Computed values

r²SCAN+rVV10, Reuss's bound at 300 K run on monoclinic Ge3As2P (space group C2/m) finished: bulk modulus in the Reuss approximation at 300 K using r²SCAN with van der Waals corrections = 21.8 GPa